Calculated properties

## Ni₃O₆Te [R3]
PBE0 results
conventional cell volume (hexagonal axes): 311.1 Å³
number of formula units Z: 3

## Ga₄S₂SeTe [R3m]
r2SCAN+D3(BJ) results
conventional cell volume (hexagonal axes): 586.6 Å³
number of formula units Z: 3

## alpha-SnSe [Pnma]
rVV10 results
conventional cell volume: 230.6 Å³
number of formula units Z: 4

## CCo₃Li [Pm3̄m]
r2SCAN meta-GGA results
conventional cell volume: 53.20 Å³
number of formula units Z: 1